When CuIn2SnBi (P3m1) is calculated with HISS (remark: without LO-TO splitting), the maximum zone-center phonon frequency (no LO-TO splitting) is 153 1/cm.
When Cd3HgZn3Te7 (R3m) is calculated with PBEsol (remark: without LO-TO splitting), the maximum zone-center phonon frequency (no LO-TO splitting) is 191 1/cm.
We ran r2SCAN on MoCo4Pt (F-43m) (remark: doubtful; without LO-TO splitting) and found that its maximum zone-center phonon frequency (no LO-TO splitting) is 380 1/cm.
When Ag2HgSiSe3Te (Cm) (+0.75% biaxial strain in the (001) plane) is calculated with r2SCAN (remark: without LO-TO splitting), the maximum zone-center phonon frequency (no LO-TO splitting) is 396 1/cm.
When HfGe2 (Cmcm) is calculated with PBEsol (remark: without LO-TO splitting), the maximum zone-center phonon frequency (no LO-TO splitting) is 240 1/cm.
We ran MACE-MPA-0 (machine-learned potential) on InAl3Sb2As2 (Cm) (remark: without LO-TO splitting) and found that its maximum zone-center phonon frequency (no LO-TO splitting) is 326 1/cm.
When MgCd4S3Te2 (R3m) (on the lattice of MgZn4S3Te2) is calculated with MACE-MPA-0 (machine-learned potential) (remark: without LO-TO splitting), the maximum zone-center phonon frequency (no LO-TO splitting) is 346 1/cm.
We ran PBEsol on Ta2O5 (Cmmm) (initially P2/m) (remark: without LO-TO splitting) and found that its maximum zone-center phonon frequency (no LO-TO splitting) is 849 1/cm.
We ran HSE06 on In2AsN (P4/mmm) (under 8 GPa) (remark: without LO-TO splitting) and found that its maximum zone-center phonon frequency (no LO-TO splitting) is 291 1/cm.
When Bi2InCrO6 (P21/c) is calculated with r²SCAN+U (remark: without LO-TO splitting), the maximum zone-center phonon frequency (no LO-TO splitting) is 613 1/cm.
When MgGeN2 (I-42d) is calculated with r2SCAN (remark: without LO-TO splitting), the maximum zone-center phonon frequency (no LO-TO splitting) is 756 1/cm.
When hexagonal YSi2 is calculated with r2SCAN (remark: without LO-TO splitting), the maximum zone-center phonon frequency (no LO-TO splitting) is 415 1/cm.
When SnVO2 (C2/m) is calculated with r²SCAN+U (remark: without LO-TO splitting), the maximum zone-center phonon frequency (no LO-TO splitting) is 568 1/cm.
We ran r2SCAN on Nb6NiPt (Pm-3) (remark: without LO-TO splitting) and found that its maximum zone-center phonon frequency (no LO-TO splitting) is 271 1/cm.
When Ni5GaP (P4/mmm) is calculated with SevenNet-l3i5 (machine-learned potential) (remark: without LO-TO splitting), the maximum zone-center phonon frequency (no LO-TO splitting) is 361 1/cm.
We ran r²SCAN+D3(BJ) on SrCdAsI (R-3m) (-2% biaxial strain in the (0001) plane) (remark: without LO-TO splitting) and found that its maximum zone-center phonon frequency (no LO-TO splitting) is 190 1/cm.
When Ti2Sn3O10 (Cmm2) is calculated with r2SCAN (remark: without LO-TO splitting), the maximum zone-center phonon frequency (no LO-TO splitting) is 780 1/cm.
We ran SOGGA on BaAg2Br8 (I422) (remark: without LO-TO splitting) and found that its maximum zone-center phonon frequency (no LO-TO splitting) is 215 1/cm.
When WMoS4 (P-6m2) (under uniaxial strain of -3% in the [11-20] direction, other dimensions fixed) is calculated with PET-OMAD-S+D3(BJ) (machine-learned potential) (remark: without LO-TO splitting), the maximum zone-center phonon frequency (no LO-TO splitting) is 483 1/cm.
When Mg2Al2Te2S3 (P-3m1) is calculated with r²SCAN+rVV10 (remark: without LO-TO splitting), the maximum zone-center phonon frequency (no LO-TO splitting) is 569 1/cm.
We ran PBEsol on CsZn4P3 (P4/mmm) (remark: without LO-TO splitting) and found that its maximum zone-center phonon frequency (no LO-TO splitting) is 315 1/cm.
We ran r2SCAN on Sr2Mg17 (P63/mmc) (remark: without LO-TO splitting) and found that its maximum zone-center phonon frequency (no LO-TO splitting) is 316 1/cm.
We ran r2SCAN on Au3VTe4 (P-43m) (remark: without LO-TO splitting) and found that its maximum zone-center phonon frequency (no LO-TO splitting) is 248 1/cm.
We ran r²SCAN+D3(BJ) on SiBr2Cl (C2/m) (remark: without LO-TO splitting) and found that its maximum zone-center phonon frequency (no LO-TO splitting) is 589 1/cm.
When Sr2CrNbO6 (C2/m) (+2% uniaxial strain along [010]) is calculated with PBEsol (remark: not the ground state; without LO-TO splitting), the maximum zone-center phonon frequency (no LO-TO splitting) is 795 1/cm.
When BaSrCoF6 (P-31c) is calculated with PBEsol+U (remark: without LO-TO splitting), the maximum zone-center phonon frequency (no LO-TO splitting) is 414 1/cm.
We ran r2SCAN on Ca3SeF3 (R-3) (remark: without LO-TO splitting) and found that its maximum zone-center phonon frequency (no LO-TO splitting) is 314 1/cm.
We ran PBEsol on Be2PAt (I-42d) (remark: without LO-TO splitting) and found that its maximum zone-center phonon frequency (no LO-TO splitting) is 675 1/cm.
When Cu3Au-type VIr3 is calculated with r2SCAN (remark: without LO-TO splitting), the maximum zone-center phonon frequency (no LO-TO splitting) is 183 1/cm.
When Cd3ZnTe4 (Amm2) (+3% strain applied along the [100] axis) is calculated with PBEsol (remark: without LO-TO splitting), the maximum zone-center phonon frequency (no LO-TO splitting) is 166 1/cm.
When monoclinic Sr2SiO4 is calculated with r2SCAN (remark: without LO-TO splitting), the maximum zone-center phonon frequency (no LO-TO splitting) is 969 1/cm.
We ran r²SCAN+rVV10 on NH4AlF4 (P42/mbc) (remark: without LO-TO splitting) and found that its maximum zone-center phonon frequency (no LO-TO splitting) is 3362 1/cm.